We ran PBEsol on RuB [P-6m2] and found that its lowest optical phonon at the zone centre (negative if imaginary) is 554.0 cm⁻¹, its mean linear thermal expansion coefficient at 300 K is 4.871 10⁻⁶/K, its thermal expansion coefficient across the c axis at 300 K is 4.938 10⁻⁶/K, its thermal expansion coefficient along the c axis at 300 K is 4.738 10⁻⁶/K, its mean Grüneisen parameter at 300 K is 1.567 and its heat capacity at constant pressure at 300 K is 37.16 J/(mol K).
When CuSeS [P2$_1$3] is calculated with r2SCAN, the energy above hull is 58 meV/atom, the cohesive energy is 3.26 eV/atom, the states at Fermi level is 0.53 per eV per atom, the unenhanced Sommerfeld coefficient is 3.78 mJ/(mol K²) and the density is 5.47 g/cm³.